First-principles data

* Ni14AlSi (space group P4/mmm): phonons alone in PBEsol, with the spins held in order, at 300 K electron MFP for e-ph scattering ℓ_e-ph(300 K) 18.9 nm, electron-phonon resistivity ρ_e-ph at room temperature 8.19 micro-ohm cm
* tetragonal ThOS (001) on an orthorhombic CaTiO3 (010) substrate: r2SCAN+rVV10 interfacial work of separation 0.80 J/m², shortest film–substrate distance 2.77 angstrom, dipole potential step across the interface 1.06 eV